Simulation summary

crystal & space group & experiment & functional & result \\
\hline
Ga2B4P5O20(PO4) & P-4 & - & r²SCAN & density 2.99 g/cm³; energy above competing phases 20 meV/atom; cohesive energy 5.71 eV/atom \\
Nb2Re2Fe3 & P6/mmm & - & r²SCAN & density 12.11 g/cm³; cohesive energy 6.07 eV/atom; states at Fermi level 0.585 per eV per atom \\
MnSc2GaO6 & P-6m2 & - & r²SCAN & density 4.69 g/cm³; energy above competing phases 27 meV/atom; cohesive energy 6.07 eV/atom \\
ordered Rb0.5Na0.5NO3 & R3m & - & r²SCAN & density 2.58 g/cm³; energy above competing phases 34 meV/atom \\
WIrO4 & P-421m & - & GGA-PBEsol & density 11.03 g/cm³; mean distance to the nearest neighbour 1.952 Å; lattice constant a 4.581 Å; lattice constant c 6.313 Å; mean distance from the Ir site to its 6 nearest neighbours 2.040 Å \\
PrNi5 & P6/mmm & density 8.55 g/cm³ (CaCu5 type, X-ray density from lattice constants) & r²SCAN & density 8.70 g/cm³; energy above competing phases -35 meV/atom; states at Fermi level 0.72 per eV per atom \\
NaZnZr2F11 & C2/m & - & r²SCAN & density 3.74 g/cm³; energy above competing phases 4 meV/atom; cohesive energy 5.21 eV/atom \\
RbCu4PoS2 & P4/mmm & - & r²SCAN & density 6.32 g/cm³; energy above competing phases 26 meV/atom; cohesive energy 3.48 eV/atom; states at Fermi level 0.14 per eV per atom \\
AlVBO4 & Cmcm & - & r²SCAN+U & density 3.97 g/cm³ \\
Li5BrCl4 & R-3m & - & GGA-PBE & density 2.39 g/cm³; energy above competing phases 33 meV/atom; cohesive energy 3.30 eV/atom \\
lithium nickel phosphate & Imma & - & r²SCAN+U & density 4.31 g/cm³; energy above competing phases 54 meV/atom \\
Bi2Pd2Te5 & P-3m1 & - & r²SCAN & density 8.56 g/cm³; energy above competing phases 119 meV/atom; cohesive energy 2.88 eV/atom; states at Fermi level 0.49 per eV per atom \\
Cs2TeF6 & Fm-3m & - & r²SCAN & density 4.19 g/cm³; cohesive energy 3.58 eV/atom \\
Cs3LiSi5 & P4mm & - & r²SCAN & density 2.54 g/cm³; cohesive energy 3.04 eV/atom \\
LiMg2Ge & Fm-3m & - & r²SCAN & density 2.86 g/cm³; energy above competing phases 196 meV/atom; cohesive energy 2.35 eV/atom; states at Fermi level 0.49 per eV per atom \\
BaSr2Sb2 & P-3m1 & - & r²SCAN+rVV10 & density 4.39 g/cm³; energy above competing phases 7 meV/atom; cohesive energy 3.60 eV/atom \\
L21 Ru2TiSn & - & - & r²SCAN+rVV10 & density 10.11 g/cm³; energy above competing phases -145 meV/atom; cohesive energy 6.11 eV/atom \\
Fe5Rh9Sn5 & I-4 & - & GGA-PBE & density 10.00 g/cm³; energy above competing phases 42 meV/atom; cohesive energy 5.08 eV/atom; states at Fermi level 0.63 per eV per atom \\
Sr2Mn3Bi2O2 & I4/mmm & - & r²SCAN & density 7.00 g/cm³; energy above competing phases 4 meV/atom; cohesive energy 3.98 eV/atom; states at Fermi level 0.18 per eV per atom \\
Li6HgBi & R-3m & - & GGA-PBEsol & density 5.31 g/cm³; states at Fermi level 0.29 per eV per atom \\
BaRh2Al2 & I4/mmm & - & GGA-PBE & density 6.20 g/cm³; energy above competing phases 205 meV/atom; cohesive energy 4.70 eV/atom; states at Fermi level 0.28 per eV per atom \\
BaCoF4 & I-42m & BaCoF4 (Cmc21): density 4.98 g/cm³ (single crystal) & r²SCAN & density 4.27 g/cm³; cohesive energy 4.82 eV/atom \\
Co4Be & P-3m1 & - & r²SCAN & density 7.99 g/cm³; energy above competing phases 69 meV/atom; cohesive energy 4.55 eV/atom; states at Fermi level 0.34 per eV per atom \\
Na2Pb(CO3)2 & R-3 & - & r²SCAN & density 4.34 g/cm³; energy above competing phases 25 meV/atom; cohesive energy 5.06 eV/atom \\